Calculated properties

Q: What does r2SCAN meta-GGA give for Al2WO6 (space group P-31m)?
A: The unit cell volume (9 atoms) is 83.70 Å³.